Calculated properties

- CsPuF3 (space group C2/m, monoclinic): r2SCAN shifted to the HSE06 gap refractive index for 589 nm light polarised at an angle of 15° to the a-axis 1.43, refractive index n along [010] at λ = 589 nm 1.33, n(589 nm) at 42° from c 1.76
- AgCuCdSiSe4 (space group I-4, tetragonal): HSE06 theoretical minimum direct energy gap 1.38 eV, theoretical band gap including spin-orbit coupling 1.34 eV